Computed values

r2SCAN+rVV10 run on Hg2Ge2Sb3P (C2) finished: magnetic moment = 0.00 μB per formula unit
r²SCAN run on Hf4Ta4Si9As3SeS3 (P4mm) finished: total magnetic moment = 0.00 μB per formula unit
rev-vdW-DF2 run on hexagonal TaHgS2 (P63/mmc) finished: total magnetic moment per formula unit = 0.00 Bohr magnetons
r²SCAN run on La4Re6O19 (I23) finished: total magnetic moment per formula unit = 0.00 Bohr magnetons
r²SCAN run on cubic MoZr3C4 (Pm-3m) finished: magnetic moment = 0.00 μB per formula unit
GGA-PBE run on orthorhombic Ru2CaBaO6 (Amm2) (remark: another spin order may be lower) finished: magnetic moment per formula unit = 3.74 μB
r2SCAN+rVV10 run on tetragonal In2Ni2Co2ZrHf (P-4m2) (remark: another spin order may be lower) finished: magnetic moment = 3.94 μB per formula unit
r2SCAN+rVV10 run on tetragonal BeSr2Sb2 (I-42d) finished: net magnetic moment = 0.00 μB/formula unit
LDA (VWN) run on CsCl-type PuSe (remark: another spin order may be lower) finished: total spin moment = 5.82 μB per formula unit
r²SCAN run on YAu9 (P4/m) finished: magnetic moment = 0.00 μB per formula unit
r2SCAN+rVV10 run on tetragonal EuHI (P4/nmm) finished: total magnetic moment per formula unit = 7.00 μB
HSE run on AuIn3O6 (P-1) finished: magnetic moment = 0.00 μB per formula unit